Simulation summary

YRh<sub>2</sub>B<sub>2</sub>C (I4/mmm, no. 139), (100) surface, thickness t = 7.5 Å by HISS+SOC → calculated E<sub>gap</sub> 0.00 eV
SrCu<sub>2</sub>O<sub>4</sub> (I4<sub>1</sub>/a, no. 88), at T = 600 K by r²SCAN → cubic-to-harmonic force ratio in percent at classical thermal displacements 22, 4ph percentage of the scattering rate of heat-carrying modes 8, wave-like tunneling share of κ<sub>L</sub> in percent 7
FeCoNi<sub>3</sub> (Cmcm, no. 63), (001) surface, thickness t = 3.5 Å by GGA-PBEsol → surface energy γ 2.71 J/m²
Sc<sub>6</sub>Au<sub>2</sub>CO (Fm-3m, no. 225) by r²SCAN → average Bader volume of Sc 11.3 Å³, average Bader volume of Au 38.0 Å³, average Bader volume of C 15.8 Å³, average Bader volume of O 12.3 Å³